With SevenNet-0 (machine-learned potential), we obtain for Hf4NbC3N2 (No. 166) a unit cell volume (hexagonal axes, 30 atoms) of 359.6 Å³.
Calculations on Ca2SnSe2S2 (No. 55) with LDA yield a unit cell volume (14 atoms) of 325.5 Å³.
With r2SCAN, we obtain for TaRuN2 (No. 51) a unit cell volume of 81.45 Å³ and a number of formula units Z of 2.
Calculations on PtCu2Al3 (No. 123) with LDA yield a unit cell volume (Z = 1) of 78.53 Å³ and a volume per atom of 13.09 Å³.
With r2SCAN+D3(BJ), we obtain for HfPtS4 (No. 1) a unit cell volume of 496.9 Å³ and a number of atoms in the cell of 24.
With PBE, we obtain for ScBi2AlO6 (P-6m2) a unit cell volume (Z = 1) of 140.9 Å³.
Calculations on RuCoNiAl3 (No. 99) with MACE-MPA-0 (machine-learned potential) yield a unit cell volume of 74.78 Å³ and a number of formula units Z of 1.
With r2SCAN, we obtain for PbCdSeTe (No. 160) a unit cell volume (hexagonal axes) of 344.1 Å³ and a number of formula units Z of 3.
Calculations on CaNiSn (No. 129) with r2SCAN+rVV10 yield a unit cell volume (Z = 2) of 132.5 Å³.
Calculations on YPdSn (No. 216) with PBEsol yield a unit cell volume (Z = 4) of 281.3 Å³.
Calculations on Na5LiTePo2 (No. 44) with PBEsol yield a unit cell volume of 572.3 Å³ and a number of formula units Z of 2.
With HSE06, we obtain for Zr2CuH2 (No. 139) (remark: doubtful: it relaxed to a cell whose proportions differ from the given one's by over 8%) a unit cell volume (10 atoms) of 124.8 Å³ and a volume per atom of 12.48 Å³.
With SevenNet-0 (machine-learned potential), we obtain for HfCuSi (No. 62) a unit cell volume of 182.9 Å³ and a number of formula units Z of 4.
With PBEsol, we obtain for W3Ru (Immm) a unit cell volume (8 atoms) of 121.8 Å³.
With r2SCAN, we obtain for ordered Sc0.75In0.25N (No. 166) a unit cell volume (hexagonal axes, 24 atoms) of 282.7 Å³.
Calculations on Pb2NbRuO6 (No. 123) with MACE-MPA-0 (machine-learned potential) yield a unit cell volume (10 atoms) of 135.3 Å³.